Calculations on free holes in LiNbO3-type magnesium metastannate with r²SCAN+SOC yield a Seebeck coefficient at 600 K and a carrier concentration of 1e+18 cm⁻³ of 850 μV K⁻¹, a Seebeck coefficient at 600 K and a carrier concentration of 1e+19 cm⁻³ of 652 μV K⁻¹, a Seebeck coefficient at 600 K and a carrier concentration of 1e+20 cm⁻³ of 454 μV K⁻¹ and a Seebeck coefficient at 600 K and a carrier concentration of 1e+21 cm⁻³ of 259 μV K⁻¹.

Calculations on CsBrO4 in I41/amd with r2SCAN yield a first-order pressure coefficient of the electronic gap of 4.8 meV/GPa, a calculated volume deformation potential of the band gap a_V of -0.09 eV, a calculated slope of the minimum direct gap vs. ln(V/V_0) of -0.09 eV and a modulus of hydrostatic compression of 18.0 GPa.